LiAgCuCl4 (Imma)
functional: r²SCAN
calculated Eg (direct): 0.38 eV

MgMn(SeO₄)₂ (I4̄m2, tetragonal)
functional: r2SCAN+U
E_hull: 98 meV/atom
density: 4.27 g/cm3

BaHfP₂ (R3̄m, rhombohedral)
functional: OFR2
V/N: 23.9 Å³ per atom

VPt₃ (Pm3̄m, cubic), ε_[001] = +1.5%, uniaxial
functional: r²SCAN
lowest optical-branch frequency at the BZ center (negative for an imaginary mode): 107.1 cm-1